Calculated properties

[DFT-PBEsol] Pd6Au2CdAg3 (I4mm): conventional cell volume (24 atoms) = 377.4 Å³
[r²SCAN+rVV10] cubic Ti2WRu (Fm-3m): unit cell volume = 240.4 Å³, number of atoms in the cell = 16